Calculated properties

Compound; Symmetry; Case; Method; E_g used (HSE06+SOC) [eV]
Ag1 Ga1 S1 Te1; Pna21; temperature: 900, bands: hse06, carriers: electrons, doping: 19; r²SCAN's bands fitted to HSE06's (with spin-orbit coupling); 1.62
Cu1 O1 Tl1; I41/a; temperature: 900, bands: hse06, carriers: electrons, doping: 19; r²SCAN's bands fitted to HSE06's (with spin-orbit coupling); 1.24
Li1 Mo1 O2; F-43m; -; r²SCAN's bands fitted to HSE06's (with spin-orbit coupling); 2.76
Ag3 Au1 Ga2 In2 Te8; P-4; temperature: 900, bands: hse06, carriers: holes, doping: 19; r²SCAN's bands fitted to HSE06's (with spin-orbit coupling); 0.69
CdZnTeSe; R3m; -; r²SCAN's bands fitted to HSE06's (with spin-orbit coupling); 1.45
Cd1 Cu2 S3 Si1 Te1; Cm; -; r²SCAN's bands fitted to HSE06's (with spin-orbit coupling); 1.70
Ag2 Cd1 Si1 Te4; I-4; temperature: 600, bands: hse06, carriers: holes, doping: 19; r²SCAN's bands fitted to HSE06's (with spin-orbit coupling); 1.26
Hf1 N4 Sr2 Zr1; R-3m; temperature: 300, bands: hse06, carriers: electrons, doping: 19; r²SCAN's bands fitted to HSE06's (with spin-orbit coupling); 1.13
Au3 Cu3 Ta2 Te8; R3m; temperature: 900, bands: hse06, carriers: electrons, doping: 19; r²SCAN's bands fitted to HSE06's (with spin-orbit coupling); 1.54
Cu2MgSiS4; Pmn21; -; r²SCAN's bands fitted to HSE06's (with spin-orbit coupling); 3.11